Simulation summary

We ran r²SCAN+rVV10 on CmHBr2 [P63/mmc] (at 600 K) and found that its intragrain lattice thermal conductivity along a for a grain size of 100 nm is 3.6 W/m-K, its b-axis lattice thermal conductivity of a single 100 nm grain is 3.6 W/m-K and its c-axis lattice thermal conductivity of a single 100 nm grain is 0.35 W/m-K. We ran r²SCAN+rVV10 on rhombohedral K₄CdP₂ [#166] (300 K) and found that its intragrain lattice thermal conductivity along a for a grain size of 100 nm is 1.2 W/m-K, its b-axis lattice thermal conductivity of a single 100 nm grain is 1.2 W/m-K and its c-axis lattice thermal conductivity of a single 100 nm grain is 1.0 W/m-K. When FeSn(PO4)2 [P21/m] (at 300 K) is calculated with r²SCAN+U, the intragrain lattice thermal conductivity along a for a grain size of 100 nm is 3.6 W/m-K, the b-axis lattice thermal conductivity of a single 100 nm grain is 4.2 W/m-K and the c-axis lattice thermal conductivity of a single 100 nm grain is 3.0 W/m-K. When LBO (LiB3O5) [Pna21] (at 600 K) is calculated with r2SCAN, the intragrain lattice thermal conductivity along a for a grain size of 100 nm is 2.5 W/m-K, the b-axis lattice thermal conductivity of a single 100 nm grain is 2.6 W/m-K and the c-axis lattice thermal conductivity of a single 100 nm grain is 3.7 W/m-K. We ran r2SCAN on Sr2CrPaS6 [P21/c] (at 300 K) and found that its intragrain lattice thermal conductivity along a for a grain size of 100 nm is 1.4 W/m-K, its b-axis lattice thermal conductivity of a single 100 nm grain is 1.6 W/m-K and its c-axis lattice thermal conductivity of a single 100 nm grain is 1.6 W/m-K. When monoclinic Ca₃P₂ [#12] (300 K) is calculated with r²SCAN+rVV10, the intragrain lattice thermal conductivity along a for a grain size of 100 nm is 1.9 W/m-K, the b-axis lattice thermal conductivity of a single 100 nm grain is 2.1 W/m-K and the c-axis lattice thermal conductivity of a single 100 nm grain is 2.0 W/m-K. We ran r2SCAN on monoclinic CoP₂ [#14] (300 K) and found that its intragrain lattice thermal conductivity along a for a grain size of 100 nm is 27 W/m-K, its b-axis lattice thermal conductivity of a single 100 nm grain is 34 W/m-K and its c-axis lattice thermal conductivity of a single 100 nm grain is 30 W/m-K. We ran r²SCAN+rVV10 on monoclinic K₂MgSn₂S₆ [#12] (300 K) and found that its intragrain lattice thermal conductivity along a for a grain size of 100 nm is 2.1 W/m-K, its b-axis lattice thermal conductivity of a single 100 nm grain is 1.9 W/m-K and its c-axis lattice thermal conductivity of a single 100 nm grain is 1.1 W/m-K. When BaPr2ZnS5 [I4/mcm] (at 300 K) is calculated with r2SCAN, the intragrain lattice thermal conductivity along a for a grain size of 100 nm is 1.1 W/m-K, the b-axis lattice thermal conductivity of a single 100 nm grain is 1.1 W/m-K and the c-axis lattice thermal conductivity of a single 100 nm grain is 1.0 W/m-K. We ran r2SCAN on monoclinic Ba₃ZnIrO₆ [#15] (300 K) and found that its intragrain lattice thermal conductivity along a for a grain size of 100 nm is 1.9 W/m-K, its b-axis lattice thermal conductivity of a single 100 nm grain is 1.6 W/m-K and its c-axis lattice thermal conductivity of a single 100 nm grain is 1.7 W/m-K. We ran r2SCAN on Mg2ZnSb2 [P3m1] (at 300 K) and found that its intragrain lattice thermal conductivity along a for a grain size of 100 nm is 1.3 W/m-K, its b-axis lattice thermal conductivity of a single 100 nm grain is 1.3 W/m-K and its c-axis lattice thermal conductivity of a single 100 nm grain is 0.79 W/m-K.